Simulation summary

Na2LiSbS4 in I-4 by WC -> hole eff. mass (directional harmonic avg.) 1.335 mₑ
Sc5YN6 in P2/m by rMS-RPBEl (remark: doubtful: the gap is so narrow that the bands may be inverted) -> hole eff. mass (directional harmonic avg.) 0.348 mₑ
Sr2Pb in Fm-3m by GGA-PBEsol -> hole eff. mass (directional harmonic avg.) 0.423 mₑ, Hill shear modulus 15.23 GPa, VRH-averaged elastic modulus E 37.93 GPa, C11 51.37 GPa, C12 11.57 GPa
SrCdAsI in R-3m by r2SCAN+D3(BJ) -> hole eff. mass (directional harmonic avg.) 0.339 mₑ
AgCd2AlS4 in I-42m by r2SCAN meta-GGA -> hole eff. mass (directional harmonic avg.) 1.337 mₑ
CdZn4Se3Te2 in Imm2 by DFT-LDA -> hole eff. mass (directional harmonic avg.) 0.175 mₑ
C8H18N4O6 in P21/c, at 0.5 GPa by r2SCAN+D3(BJ) (remark: doubtful) -> hole eff. mass (directional harmonic avg.) 6.042 mₑ
AlBPSb in P3m1 by DFT-LDA -> hole eff. mass (directional harmonic avg.) 0.279 mₑ
Zr2TiS3H3Cl3 in Cm by r2SCAN+D3(BJ)-ATM -> hole eff. mass (directional harmonic avg.) 0.924 mₑ
barium aluminum oxide in P6322, +1.2% uniaxial strain along [0001] by MS2 (remark: doubtful) -> hole eff. mass (directional harmonic avg.) 2.113 mₑ
La2H2Te2SeS in Pm by rev-vdW-DF2 (remark: doubtful) -> hole eff. mass (directional harmonic avg.) 0.676 mₑ
lutetium sesquisulfide in R-3m by r2SCAN+D3(BJ) -> hole eff. mass (directional harmonic avg.) 0.781 mₑ, median of the optical transition energies 6.167 eV
C4H10N4S2 in P-1, at 4 GPa by rVV10 (remark: doubtful) -> hole eff. mass (directional harmonic avg.) 1.951 mₑ
In2AsPS6 in Pmmn by optPBE-vdW -> hole eff. mass (directional harmonic avg.) 1.013 mₑ, energy relative to the Imm2 ordering -0.646 meV atom⁻¹
RbAg2H3 in Immm by LMBJ -> hole eff. mass (directional harmonic avg.) 0.697 mₑ
BaMgAg2Nb2O8 in P-3 by r2SCAN meta-GGA (remark: doubtful) -> hole eff. mass (directional harmonic avg.) 2.972 mₑ
Ti3Si5C8 in P3m1, on the lattice of Zr3Si5C8 by SCAN -> hole eff. mass (directional harmonic avg.) 0.631 mₑ
NaAlO2 in P63/mmc by MS2 (remark: doubtful) -> hole eff. mass (directional harmonic avg.) 1.055 mₑ
C8H6N2O2Se4 in P-1, -0.8% biaxial strain in the (100) plane by rVV10 -> hole eff. mass (directional harmonic avg.) 0.412 mₑ, strain energy per atom 0.072 meV atom⁻¹, mean in-plane normal stress in the tension-positive convention -0.073 GPa
Ga6Te2Se3S in P3m1 by TASK -> hole eff. mass (directional harmonic avg.) 0.324 mₑ
CsB2NbO6 in R-3m by AM05 (remark: doubtful) -> hole eff. mass (directional harmonic avg.) 1.902 mₑ
Ba4SrN2S2 in C2/m by HSE06 hybrid DFT (remark: doubtful) -> hole eff. mass (directional harmonic avg.) 1.535 mₑ
GaAl3As2Sb2 in Cm by LAK -> hole eff. mass (directional harmonic avg.) 0.202 mₑ
MgZnO2 in I-42d by DFT-LDA -> hole eff. mass (directional harmonic avg.) 0.984 mₑ
SrCaSn2TeS3 in Pm by r2SCAN meta-GGA -> hole eff. mass (directional harmonic avg.) 0.501 mₑ, max. Γ phonon freq. (computed cell) 257.6 1/cm, mixing energy relative to SrCaSn2Te4 and SrCaSn2S4 in the P2/m structure 23.91 meV atom⁻¹
Tl2PbBr4 in C2/m, -3.6% uniaxial strain along [100], other dimensions held by GLLB-SC -> hole eff. mass (directional harmonic avg.) 0.525 mₑ
Ba2Ca2As2O in I4/mmm by GGA-PBEsol -> hole eff. mass (directional harmonic avg.) 0.201 mₑ, Hill shear modulus 32.83 GPa, VRH-averaged elastic modulus E 80.71 GPa, C11 105.5 GPa, C12 32.46 GPa
AgAlGeS4 in I-4 by vdW-DF-C09 -> hole eff. mass (directional harmonic avg.) 1.197 mₑ
Mg2AgAlTe4 in I-42m by GGA-PBEsol -> hole eff. mass (directional harmonic avg.) 0.380 mₑ, Hill shear modulus 13.68 GPa, VRH-averaged elastic modulus E 37.01 GPa, C11 53.70 GPa, C12 36.49 GPa
Be2Sn2P3As in C2 by vdW-DF2 -> hole eff. mass (directional harmonic avg.) 0.189 mₑ, Hill shear modulus 44.79 GPa, VRH-averaged elastic modulus E 107.8 GPa, isotropic Poisson ratio (VRH) 0.203, polycrystalline longitudinal sound velocity 5.499 km s⁻¹
RbScTe2 in R-3m by GGA-PBEsol -> hole eff. mass (directional harmonic avg.) 0.270 mₑ, Hill shear modulus 19.25 GPa, VRH-averaged elastic modulus E 48.27 GPa, C11 58.96 GPa, C12 17.07 GPa
BaSrAlNbO6 in F-43m by r2SCAN meta-GGA (remark: doubtful) -> hole eff. mass (directional harmonic avg.) 1.186 mₑ